Calculated properties

Q: What does r²SCAN give for Au3NiO6 (space group Cmmm, No. 65)?
A: The volume of the unit cell is 259.0 Å³ and the number of atoms in the cell is 20.

Task: estimate the r2SCAN+rVV10 result for C15H17F2NO2 (space group P21, No. 4).
Answer: volume of the unit cell (Z = 2) 638.6 Å³

Q: What does GGA-PBEsol give for FeCo4 (space group C2/m)?
A: The volume of the unit cell (10 atoms) is 106.8 Å³.

Q: What does r2SCAN+D4 give for Ag2BiTeI3 (space group Cm)?
A: The volume of the unit cell is 466.3 Å³ and the number of formula units Z is 2.

Task: estimate the GGA-PBE result for Cs3Fe2O8Ti2 (space group P-4, No. 81).
Answer: volume of the unit cell (15 atoms) 308.9 Å³ and volume per atom 20.59 Å³

Task: estimate the r2SCAN+rVV10 result for BiInTe2 (space group R-3m, No. 166).
Answer: volume of the unit cell (hexagonal axes, Z = 3) 393.6 Å³

Q: What does SevenNet-l3i5 (machine-learned potential) give for GaOsZr (space group P-62m, No. 189)?
A: The volume of the unit cell (9 atoms) is 150.4 Å³.

Q: What does BEEF-vdW give for GaV (space group Cmcm, No. 63)?
A: The volume of the unit cell is 114.6 Å³ and the number of atoms in the cell is 8.

Q: What does r²SCAN give for MnGe2 (space group I4/mmm) (remark: doubtful)?
A: The volume of the unit cell is 93.75 Å³ and the number of atoms in the cell is 6.

Q: What does MACE-MPA-0 (machine-learned potential) give for lithium zirconium oxide (space group Cmmm, No. 65)?
A: The volume of the unit cell (12 atoms) is 134.6 Å³.

Q: What does r2SCAN+rVV10 give for CsS10Sn4Y (space group Cm, No. 8)?
A: The volume of the unit cell (Z = 2) is 1026 Å³.

Task: estimate the r2SCAN+rVV10 result for AgGaTe2 (space group I-42d).
Answer: volume of the unit cell (Z = 4) 483.4 Å³